GGA-PBEsol predicts that the (001) surface of Ca$_4$PdIn [C2/c, no. 15] (t$_{film}$ = 11.2 Å) has an E$_{vac}$ − E$_F$ of 2.9 eV.
r²SCAN gives the (112) surface of V$_6$Mo$_5$Ru [Immm, no. 71] an E$_{vac}$ − E$_F$ of 4.1 eV.
r2SCAN+rVV10 gives the (001) surface of Sr$_3$Ag$_4$Sb$_4$ [Immm, no. 71] (Sr termination above 2 Ag) an E$_{vac}$ − E$_F$ of 2.5 eV.
r²SCAN predicts that the (10-10) surface of Nb4GaC3 [P63/mmc] (ending in Ga (out of Nb2GaC2) over 2 Nb (out of Nb4C2), 2 C (out of Nb2GaC2), Nb2Ga (out of Nb2GaC2), Nb2C2 (out of Nb4C2), Nb2C2 (out of Nb2GaC2) and Nb2GaC2) has an E$_{vac}$ − E$_F$ of 3.8 eV.
r2SCAN+rVV10 gives the (110) surface of Sc2RuCu [P4/mmm] an E$_{vac}$ − E$_F$ of 4.0 eV.
r²SCAN gives the (100) surface of Ru$_3$Rh [Imm2, no. 44] (t$_{film}$ = 4.0 Å) an E$_{vac}$ − E$_F$ of 4.5 eV.
rVV10 gives an isolated sheet of HfZrS$_2$Te$_2$ [C2/m, no. 12] (2 layers thick) an E$_{vac}$ − E$_F$ of 5.1 eV.
r²SCAN gives the (110) surface of ReTc$_2$Si [P4/mmm, no. 123] an E$_{vac}$ − E$_F$ of 4.7 eV.
HSE gives a (001) film of Au3In (about 10 Å thick, with Sn for the outermost In) an E$_{vac}$ − E$_F$ of 4.6 eV.
r²SCAN gives the (021) surface of ZrNiH3 [Cmcm] (no spin) an E$_{vac}$ − E$_F$ of 4.7 eV.
GGA-PBEsol predicts that the (100) surface of Co3Al2B2 [Cmmm] (4.4 Å film) (remark: doubtful: the cell's symmetry or starting geometry may have kept it from a lower structure) has an E$_{vac}$ − E$_F$ of 4.9 eV.
r²SCAN predicts that the (001) surface of Cu$_3$Al [I4/mmm, no. 139] (2 Cu termination above CuAl) has an E$_{vac}$ − E$_F$ of 4.3 eV.
GGA-PBEsol predicts that the (103) surface of SrSc2O2 [I4/mmm] has an E$_{vac}$ − E$_F$ of 2.9 eV.
v2-sregTM gives the (100) surface of BaPd$_2$GaSb [P4/nmm, no. 129] (t$_{film}$ = 9.3 Å) an E$_{vac}$ − E$_F$ of 3.6 eV.
r²SCAN gives the (010) surface of ScBiS$_2$ [C2/c, no. 15] (t$_{film}$ = 9.1 Å) an E$_{vac}$ − E$_F$ of 4.4 eV.
r²SCAN gives the (101) surface of Sc$_3$IrSi$_3$ [Pnma, no. 62] an E$_{vac}$ − E$_F$ of 3.6 eV.
r²SCAN gives the (211) surface of clathrate-I silicon (a half layer of Si termination above Si, Si, 3 Si and 2 Si) an E$_{vac}$ − E$_F$ of 4.8 eV. Measurements on Si (Fd-3m) find a work function of 4.6 eV (intrinsic).
r²SCAN gives a film with its surfaces parallel to the (10$\bar{1}$0) planes of Y$_3$Rh$_2$Au$_3$ (roughly 12 angstroms thick, using the ordered phase's crystallographic axes) an E$_{vac}$ − E$_F$ of 3.4 eV.
r2SCAN+rVV10 gives the (201) surface of CsHg$_3$Bi [Cmcm, no. 63] an E$_{vac}$ − E$_F$ of 3.4 eV.
r²SCAN predicts that the (100) surface of TiW3 [P4/mmm] (ending in 2 W over TiW) has an E$_{vac}$ − E$_F$ of 5.0 eV.
r²SCAN gives the (101) surface of CaNi$_2$Si$_2$ [I4/mmm, no. 139] (Ni termination above Si) an E$_{vac}$ − E$_F$ of 5.0 eV.
r²SCAN predicts that the (110) surface of NpCu4Al8 [I4/mmm] (ending in half a plane of Cu over 2 Al) has an E$_{vac}$ − E$_F$ of 4.2 eV.
r²SCAN predicts that the (111) surface of RhIrIn2 [Fm-3m] has an E$_{vac}$ − E$_F$ of 4.7 eV.
GGA-PBEsol gives a (001) film of Ti2Nb (about 13 Å thick, with Ta for the outermost Ti) an E$_{vac}$ − E$_F$ of 3.7 eV.